Y3SiS2 (Immm, #71) by DFT (r2SCAN) -> interband imaginary permittivity ε″ at 0.5 eV 9.1, interband imaginary permittivity ε″ at 0.75 eV 3.6, interband imaginary permittivity ε″ at 1 eV 3.5, interband imaginary permittivity ε″ at 1.25 eV 3.9, interband imaginary permittivity ε″ at 1.5 eV 3.9, interband imaginary permittivity ε″ at 2 eV 7.3
Mg2Ni3As (P63/mmc, #194) by DFT (r2SCAN) -> interband imaginary permittivity ε″ at 0.5 eV 82, interband imaginary permittivity ε″ at 0.75 eV 50, interband imaginary permittivity ε″ at 1 eV 46, interband imaginary permittivity ε″ at 1.25 eV 27, interband imaginary permittivity ε″ at 1.5 eV 21, interband imaginary permittivity ε″ at 2 eV 15